First-principles data

- Sr2Ge3O8 (space group C2/m), electrons: HSE06+SOC Seebeck coefficient at 900 K (doping 1e+18 per cm³) -512 μV/K, Seebeck coefficient at 900 K (doping 1e+19 per cm³) -316 μV/K, Seebeck coefficient at 900 K (doping 1e+20 per cm³) -139 μV/K
- hexagonal RhTe(10-10)/cubic CdTe(110) contact: r2SCAN+rVV10 with HSE06 band edges (remark: this method failed a lab check: a barrier's change between two metals on one substrate) electron barrier 0.50 eV, hole barrier 0.80 eV
- Cd₂O₆SbY (space group R3, rhombohedral): DFT-HSE06 computed least direct gap 3.51 eV, computed band gap with spin-orbit coupling 3.50 eV, computed least direct gap with spin-orbit coupling 3.50 eV
- CrGe₂La₆S₁₄ (space group P1, triclinic), (001) facet, terminated by S over S and La: DFT-r2SCAN mean surface energy 0.59 J/m², mean tensile surface stress averaged over directions 1.1 N/m
- cubic PrMg(100)/cubic RbBr(100) junction: r2SCAN+rVV10 (remark: this method failed a lab check: work of separation) work of separation 0.33 J/m²
- CdMgO₂ (space group R3m, rhombohedral), P = 4 GPa: DFT (LDA) (remark: doubtful) mean electronic relative permittivity 4.647, long-wavelength refractive index (mean over directions) 2.156
- GeSr₄Te₅ (space group I4, tetragonal): r2SCAN+rVV10 and r2SCAN strongest infrared line 39 cm-1, strongest infrared line's intensity 656 km/mol, total infrared intensity 2015 km/mol, highest polar longitudinal frequency 176 cm-1
- Cd₂SSe₂Zn (space group Cmc2₁, orthorhombic), F-on-Se substitution (F_Se), growth conditions most conducive to defect formation: r2SCAN+rVV10 with HSE06 band edges formation energy with Fermi level in mid gap 0.81 eV